Computed values

We ran r2SCAN on SnPd14V in P4/mmm and found that its net moment is 0.07 μB per atom. When Ca3Be2TiSi2As6O20 in P-3c1 is calculated with HSE06, the theoretical least direct gap is 3.97 eV and the theoretical band gap with spin-orbit coupling is 3.96 eV. When LaRhAl3 in I4mm is calculated with r2SCAN, the reflectance (450 nm) is 49 %, the reflectance (550 nm) is 53 %, the reflectance (633 nm) is 57 % and the reflectance (650 nm) is 59 %. When BiSeO in I4/mmm is calculated with PBEsol, the elastic constant C33 is 115.4 GPa, the elastic constant C44 is 4.78 GPa and the Poisson's ratio (Hill average) is 0.385. We ran PBEsol on Pd7P3 in R-3 and found that its superconducting temperature at other mu star (0.10) is 1.3 K and its superconducting temperature at other mu star (0.16) is 0.41 K. When Mn8LaP5 in Pmmn is calculated with r2SCAN, the net moment is 0.15 μB per atom. We ran r2SCAN on ordered In0.75Al0.25P0.5As0.5 in Amm2 and found that its lowest optical phonon at the zone centre (negative if imaginary) is 47.84 cm⁻¹. We ran HSE06 + spin-orbit coupling on electrons as charge carriers in SnTi2CaO6 in Amm2 and found that its highest power factor over relaxation time (300 K) is 11 ×10¹⁰ W/(m K² s), its highest power factor over relaxation time (600 K) is 19 ×10¹⁰ W/(m K² s) and its highest power factor over relaxation time (900 K) is 24 ×10¹⁰ W/(m K² s).